Y2Cu2GeSn (space group P3m1) by r2SCAN meta-GGA => unit cell volume 121.0 Å³, number of formula units Z 1
NiY3N (space group Cmcm) by r2SCAN meta-GGA => cell volume V (20 atoms) 400.8 Å³